Simulation summary

We ran DFT-r2SCAN on UFe2As2 in I4/mmm and found that its V/N is 17.3 A^3/atom.
We ran DFT-r2SCAN on sudburyite (palladium monoantimonide) (remark: doubtful) and found that its λ is 0.531.
When an ultrathin sheet of trigonal SnSSe in P3m1 (2 layers) is calculated with PBE+D3, the energy of cleavage is 0.28 J/m².
When tetragonal zircon bismuth orthovanadate in I41/amd is calculated with DFT-PBE, the calculated density is 6.07 g/cc, the formation energy ΔE_cp relative to the most competing phases is -66 meV atom⁻¹ and the cohesive energy is 5.38 eV atom⁻¹. In the lab, it shows a density of 6.25 g/cm³ (dreyerite, X-ray).
When monoclinic CsSiPTe in Cc is calculated with r2SCAN+rVV10, the magnetic moment per atom is 0.00 μ_B/atom.
We ran r2SCAN+rVV10 on rhombohedral CaMgInP2 (calcium magnesium indium phosphide) in R-3m and found that its formation energy per atom is -0.95 eV atom⁻¹.
We ran r2SCAN+rVV10 on PbCrO3 in Imma and found that its magnetic moment per atom is 0.40 μ_B/atom.
When Ba3Ge5 in Cmcm is calculated with DFT-r2SCAN, the flat-surface solar absorptance is 59 %, the localized surface plasmon resonance quality factor −ε_1/ε_2 at 555 nm is 0.00, the reflectance R at λ = 555 nm is 41 %, the daylight transmittance at a film thickness of 10 nm is 34 %, the variation of reflectance R with polarisation at 555 nm is 7 points and the intermediate principal plasma energy normalized to the largest is 0.91.